Simulation summary

According to PET-MAD-S 1.6 (machine-learned potential), Pd5ZnBi in P4/mmm has a cell volume V of 119.7 Å³ and a number of formula units Z of 1. According to SevenNet-l3i5 (machine-learned potential), intermetallic NiAgCu5 in R3m, no. 160 has a cell volume V (hexagonal axes, 21 atoms) of 266.8 Å³. At the HSE06+D3 level, silver gallium telluride (AgGaTe2) in I-42d, no. 122 shows a cell volume V of 468.2 Å³ and a number of atoms in the cell of 16. According to DFT-r2SCAN, strontium lanthanum tantalum oxide (Sr2LaTaO6) in C2/m, no. 12 has a cell volume V of 304.3 Å³ and a number of atoms in the cell of 20. According to DFT-HSE06, AlGa3N2As2 in P3m1 has a cell volume V of 133.4 Å³ and a number of atoms in the cell of 8. At the DFT (LDA) level, palladinite (PdO) shows a cell volume V (4 atoms) of 47.89 Å³. According to r²SCAN+rVV10, Ra2NiCl6 in Fm-3m has a cell volume V (Z = 4) of 905.4 Å³. According to PET-OMAD-S (machine-learned potential), intermetallic LaAgPt2In2 in Cccm, no. 66 has a cell volume V of 500.6 Å³ and a number of atoms in the cell of 24. At the DFT (LDA) level, ZrTiSe4 in P2/c shows a cell volume V of 271.4 Å³ and a number of formula units Z of 2. According to DFT-PBEsol, wurtzite InAs in P6_3mc, no. 186 has a cell volume V (4 atoms) of 112.9 Å³ and a volume per atom of 28.23 Å³. At the DFT-r2SCAN level, intermetallic Ag3Al in Imm2, no. 44 shows a cell volume V (8 atoms) of 133.4 Å³ and a volume per atom of 16.68 Å³. According to HSEsol, nickel tin nitride (Ni3SnN) in Pm-3m, no. 221 has a cell volume V (Z = 1) of 55.57 Å³. At the DFT-PBEsol level, hafnium cobalt palladium silicide (HfCoPdSi2) in I-4m2, no. 119 shows a cell volume V of 141.5 Å³ and a number of formula units Z of 2. According to DFT-r2SCAN, intermetallic ZrAl4 in Cmmm, no. 65 has a cell volume V (Z = 4) of 338.4 Å³. At the rev-vdW-DF2 level, TaBr2F in C2/m, no. 12 shows a cell volume V of 377.3 Å³ and a number of atoms in the cell of 16. According to DFT-r2SCAN, NaPb2LaSnSe5 in P1, no. 1 has a cell volume V (Z = 1) of 288.8 Å³.